First-principles data

With r²SCAN+U, we obtain for BiFePtO₆ in P-31c a cell volume V of 211.1 Å³, a number of atoms in the cell of 18 and a volume per atom of 11.73 Å³. Calculations on LaGdAl₂O₆ in R32 with DFT-r2SCAN yield a volume of the unit cell (hexagonal axes) of 318.9 Å³, a number of atoms in the cell of 30 and a volume per atom of 10.63 Å³. With DFT-r2SCAN, we obtain for Li₂Mo₃Ir₁₅ in Cmmm a cell volume V (40 atoms) of 562.8 Å³. With DFT-r2SCAN, we obtain for MgHfAl in Pmmn a unit cell volume (Z = 16) of 961.0 Å³. Calculations on Hg₂SSe in R-3m with PET-OMAD-S (machine-learned potential) yield a unit cell volume (hexagonal axes) of 257.5 Å³ and a number of formula units Z of 3. Calculations on KHSO₃ in P-1 with MACE-MPA-0 (machine-learned potential) yield a unit-cell volume of 184.6 Å³ and a number of atoms in the cell of 12. With DFT-r2SCAN, we obtain for Lu₂Se₃ in Cmcm a unit cell volume of 489.6 Å³ and a number of formula units Z of 4. With DFT-r2SCAN, we obtain for BaMg₂In₂N₄ in C2/m a unit-cell volume (Z = 4) of 550.8 Å³. With r²SCAN+rVV10, we obtain for YCrNbO7 in P21/c a unit cell volume of 547.2 Å³, a number of formula units Z of 4 and a volume per atom of 13.68 Å³. With EAM (force field), we obtain for Ti₃W in Immm a unit cell volume of 137.7 Å³ and a number of formula units Z of 2. With r²SCAN+rVV10, we obtain for CsHg2 in Imma a unit-cell volume (Z = 4) of 431.0 Å³. Calculations on FeBiO₄ in I4₁/a with MACE-MPA-0 (machine-learned potential) (remark: doubtful: this method may have relaxed the cell to another structure than the given one) yield a conventional cell volume (Z = 4) of 282.5 Å³ and a volume per atom of 11.77 Å³.